Simulation summary

crystal; space group; system; theory; mean isomer shift δ with respect to metallic iridium [mm/s]
Rh7Ir4Pt; P-1; 193Ir Mössbauer spectrum; DFT (r2SCAN); 0.50